Computed values

Calculations on valence-band holes in hexagonal Ho(OH)3 with r2SCAN+SOC yield a thermopower S with 1e+18 carriers/cm³ at 600 K of 639 uV/K, a thermopower S with 1e+19 carriers/cm³ at 600 K of 442 uV/K, a thermopower S with 1e+20 carriers/cm³ at 600 K of 252 uV/K and a thermopower S with 1e+21 carriers/cm³ at 600 K of 116 uV/K.
With r2SCAN+rVV10, we obtain for Nd3MnBi5 (space group No. 193) (remark: 4f levels left out) a Fermi-level DOS including spin-orbit effects of 0.45 per eV per atom.
With DFT-r2SCAN, we obtain for Ti3AlH (space group No. 221) (no spin) a formation enthalpy of -0.41 eV/atom.
Calculations on CuCoSn4 (space group No. 97) with DFT-PBEsol yield a formation enthalpy of -0.05 eV/atom.
Calculations on Y6Sb3AsS2 (space group No. 12) with r2SCAN+rVV10 yield a Fermi-level DOS including spin-orbit effects of 0.29 per eV per atom.
Calculations on BaCdIn2Cl6 (space group No. 148) with r2SCAN+rVV10 yield a ΔE_hull of 83 meV atom⁻¹, a cohesive energy of 3.34 eV/atom and a mass density of 3.71 g/cm^3.
Calculations on MgV2O6 (space group No. 12) with DFT-HSE06 (remark: doubtful: the cells may differ in a second way, such as a distortion that only some of them made, so their differences needn't come from the stated change) yield a calculated E_gap of 4.13 eV.
With DFT-r2SCAN, we obtain for Ti3VMo4 (space group No. 71) an unscreened Drude plasma energy of 5.89 eV, a minimum Drude plasma frequency over polarization directions of 5.45 eV, a position of the lowest plasmon resonance of 10.87 eV, a −Re(ε)/Im(ε) at a wavelength of 633 nm of 0.18, a solar absorptance of an opaque sample of 33 % and a visible transmittance T_vis at a film thickness of 10 nm of 17 %.
With DFT-r2SCAN, we obtain for MgZrRh (space group P4/nmm) an average interband ε₂ between 800 and 2500 nm of 39.
Calculations on PaON (space group No. 62) with optB86b-vdW yield a mass density of 11.00 g/cm^3 and an energy above the lowest-energy combination of other phases of -139 meV atom⁻¹.
Calculations on the (10-11) surface of CePt2B (space group P6222) (ending in CePt over Pt and, on the other side, ending in Ce over CePt) with DFT-r2SCAN yield a surface energy averaged over both terminations of 1.50 J/m2 and an average isotropic surface stress (positive = tensile) of 1.7 N/m.
Calculations on gamma-Nb4N3 (space group I4/mmm) (+0.75% uniaxial strain along [110]) with PBEsol+DMFT yield a largest local d moment surviving at long times in the paramagnet of 0.067 μ_B, a max. d-shell μ_inst of 1.629 μ_B and a quasiparticle mass enhancement 1/Z of 1.099.